With r2SCAN, we obtain for SiGeO₄ [P1, #1] a volume of the conventional unit cell of 233.9 Å³, a number of atoms in the cell of 18 and a volume per atom of 12.99 Å³.
With PET-OMAD-S (machine-learned potential), we obtain for Ba₂SH₂ [P3̄m1, #164] a volume of the conventional unit cell (Z = 1) of 124.5 Å³.
With MACE-MPA-0 (machine-learned potential), we obtain for PtIr2Cu3 [P-6m2] a volume of the conventional unit cell of 81.18 Å³, a number of atoms in the cell of 6 and a volume per atom of 13.53 Å³.
With PBEsol, we obtain for BaCa₂NTe [P4/mmm, #123] a volume of the conventional unit cell of 130.7 Å³ and a number of atoms in the cell of 5.
With rev-vdW-DF2, we obtain for InAlP2 [I-42d] a volume of the conventional unit cell of 369.4 Å³ and a number of atoms in the cell of 16.
With r2SCAN, we obtain for Sc₄Fe₂AlSi₃ [P2₁/m, #11] a volume of the conventional unit cell of 340.0 Å³ and a number of formula units Z of 2.
Calculations on La3NiSi3 [C2/m] with r2SCAN yield a volume of the conventional unit cell (28 atoms) of 646.8 Å³.
With PET-MAD-S 1.6 (machine-learned potential), we obtain for SnSb₃ [R3̄m, #166] a volume of the conventional unit cell (hexagonal axes, Z = 6) of 741.6 Å³.
Calculations on KScMnCl₆ [P312, #149] with r2SCAN yield a volume of the conventional unit cell of 254.3 Å³ and a number of atoms in the cell of 9.
With LDA, we obtain for KNaZn₂P₂ [P3̄m1, #164] a volume of the conventional unit cell of 123.5 Å³, a number of formula units Z of 1 and a volume per atom of 20.58 Å³.
Calculations on InGa₃N₄ [P3m1, #156] with PBEsol yield a volume of the conventional unit cell of 98.80 Å³ and a number of formula units Z of 1.
Calculations on B2 LuRh with r2SCAN yield a volume of the conventional unit cell (Z = 1) of 37.02 Å³ and a volume per atom of 18.51 Å³.
With SCAN, we obtain for ScLiZnAl [F4̄3m, #216] a volume of the conventional unit cell of 255.5 Å³ and a number of atoms in the cell of 16.
Calculations on PdGe₆₄ [R3̄m, #166] with r2SCAN yield a volume of the conventional unit cell (hexagonal axes) of 4436 Å³, a number of atoms in the cell of 195 and a volume per atom of 22.75 Å³.
Calculations on In₂GaAlSb₄ [R3m, #160] with PBEsol yield a volume of the conventional unit cell (hexagonal axes) of 762.7 Å³ and a number of formula units Z of 3.
Calculations on BaB₂C₅ [C2, #5] with r2SCAN yield a volume of the conventional unit cell (Z = 4) of 427.2 Å³.